r²SCAN gives a (100)-oriented surface of Re1 Ti5 Zr3 in No. 1 a surface energy per unit area of 1.76 J/m².

r²SCAN predicts that Au4 Sn3 Zn2 in No. 12 has an imaginary dielectric function ε2 (interband only) at 0.5 eV of 111, an imaginary dielectric function ε2 (interband only) at 0.75 eV of 82, an imaginary dielectric function ε2 (interband only) at 1 eV of 63, an imaginary dielectric function ε2 (interband only) at 1.25 eV of 48, an imaginary dielectric function ε2 (interband only) at 1.5 eV of 41 and an imaginary dielectric function ε2 (interband only) at 2 eV of 23.

r2SCAN+rVV10 predicts that silicon aluminum yttrium oxide glass (Si0.52Al0.3Y0.18O1.76) (remark: a learned potential made the glass; this method failed its lab check; its conductivities tend to be low) has a thermal conductivity (Allen-Feldman, 600 K) of 1.09 W m⁻¹ K⁻¹.

r²SCAN gives Ag6 Al2 Y1 in No. 123 a colour parameter L* of 87, an a* (CIELAB colour) of 0.00, a b* coordinate in CIELAB colour space of 12 and a colour coordinate C* (CIELAB) of 12.

PET-MAD-S 1.6 (machine-learned potential) gives Br1 F2 I3 Na2 in No. 107 a volume per atom of 28.7 Å³ per atom.

r2SCAN+U predicts that Fe1 Mn2 O6 W1 in No. 1 has a net magnetic moment μ of 0.00 μB/atom.

r2SCAN+rVV10 with HSE06 band edges predicts that an iodine substitutional on selenium in Se5 Te1 in No. 5 (4c site (0.11, 0.61, 0.34)) has a photoluminescence linewidth at 300 K for recombination of a valence-band hole with the defect in charge state 0 of 0.31 eV.

r²SCAN predicts that Ca1 Ir4 Zn8 in No. 139 has a R(450 nm) of 36 %, a R(550 nm) of 43 %, a R(633 nm) of 53 % and a R(650 nm) of 55 %.

r²SCAN gives Cu2 Mg1 Se4 Si1 in No. 31 a Cu root mean square displacement (1D RMSD) at 298 K of 0.133 Å, a Mg root mean square displacement (1D RMSD) at 298 K of 0.124 Å, a Si root mean square displacement (1D RMSD) at 298 K of 0.093 Å and a Se root mean square displacement (1D RMSD) at 298 K of 0.102 Å.

optPBE-vdW gives 3R graphite (carbon) (pressure: 4.5 GPa) a frequency of the lowest Γ-point optical mode (negative values denote imaginary frequencies) of 846.9 cm-1.

r²SCAN gives Al2 Cu2 Hf2 Ni1 Rh1 in No. 115 a N(EF) of 0.54 per eV per atom.

HSE predicts that K2Fe(SO4)2·2H2O in No. 2 has a maximum absolute local magnetic moment on Fe (atomic-sphere integration) of 3.50 μB.

HSE predicts that CsHgCo2Br8 in R-3 has a maximum absolute local magnetic moment on Co (atomic-sphere integration) of 2.67 μB and a maximum absolute local magnetic moment on Br (atomic-sphere integration) of 0.18 μB.

r2SCAN + SOC gives ZnGaCr4Se8 in F-43m a Cr orbital moment for magnetization along the a axis of -0.005 μB.

r²SCAN gives HfNb8WC8H2 in No. 8 a density of 9.00 g/cm³, a formation energy ΔEcp relative to the most competing phases of 63 meV atom⁻¹, an E_coh of 7.16 eV per atom and a density of states at the Fermi level of 0.31 per eV per atom.

r2SCAN+rVV10 with HSE06 band edges gives a lithium substitutional on zinc in ordered Mg0.5Zn0.5Se in No. 160 (remark: further charges may be stable) a trap level Et − Ev (0/−) of 0.58 eV and a trap depth Ec − Et (0/−) of 2.19 eV.

r2SCAN+rVV10 with HSE06 band edges predicts that the cubic TaC(100)/cubic Sc4C3(100) interface (remark: this method failed a lab check: a barrier's change between two metals on one substrate) has an Ec − EF at the interface of 0.865 eV and an EF − Ev at the interface of 0.104 eV.

r2SCAN+U gives Cs1 O7 P2 V1 in No. 14 a mean local plus induced spin moment per V atom of 2 μB.

r2SCAN+rVV10 gives NbNi2Se3 in P21/m a PDOS(EF) of nickel 3d orbitals per eV per atom of Ni of 0.92, a PDOS(EF) of niobium 4d orbitals per eV per atom of Nb of 0.47 and a PDOS(EF) of selenium 4p orbitals per eV per atom of Se of 0.37.

r2SCAN with HSE06 band edges predicts that an oxygen substitutional on nitrogen in Cu1 N2 P1 in No. 122 has a photoluminescence linewidth at 300 K for recombination of a valence-band hole with the defect in charge state -1 of 0.37 eV.

PBEsol+D3(BJ) gives As substituting for Se (site 2 of 4) in PbCd5Se6 in R3 (1 in 24) (remark: doubtful: it includes the strain energy of another functional's geometry) a substitution energy E_sub of 1.59 eV.

r2SCAN+rVV10 with HSE06 band edges gives an orthorhombic SrY2O4(100)/monoclinic Gd3BiO3(001) heterostructure (remark: 4f levels left out) a valence-band offset (SrY2O4 minus Gd3BiO3) of -4.53 eV and a conduction-band offset (SrY2O4 minus Gd3BiO3) of 0.147 eV.

v2-sregTM gives MnAl6 in Cmcm a N(E) within ~0.4 eV of EF of 0.336 states/eV per atom.

PET-OMat-S (machine-learned potential) gives Zr3Au2In in P4/mmm a volume per atom of 20.6 Å³ per atom.